At the PBEsol level, HfMg2Zn3 (P4/mmm) shows a volume of the conventional unit cell of 102.3 Å³ and a number of formula units Z of 1. According to vdW-DF3-opt1, silver aluminium selenide (P42/m) has a volume of the conventional unit cell of 221.4 Å³ and a number of atoms in the cell of 8. According to r2SCAN+U, CrCuF6Sr (P-1) has a volume of the conventional unit cell of 266.9 Å³ and a number of formula units Z of 2. At the r²SCAN level, Be3O4Sr (P-62c) shows a volume of the conventional unit cell of 162.6 Å³, a number of atoms in the cell of 16 and a volume per atom of 10.16 Å³. According to r²SCAN, Al4Na8NbO20Ta3 (P21/m) has a volume of the conventional unit cell of 861.1 Å³ and a number of formula units Z of 2. At the r²SCAN level, HgS2Tm4 (Cmcm) shows a volume of the conventional unit cell of 649.0 Å³ and a number of atoms in the cell of 28. According to rev-vdW-DF2, GeTe (P63/mmc) has a volume of the conventional unit cell of 109.3 Å³, a number of formula units Z of 2 and a volume per atom of 27.33 Å³. According to r²SCAN, Pt5Ta (Cmmm) has a volume of the conventional unit cell (Z = 2) of 186.6 Å³.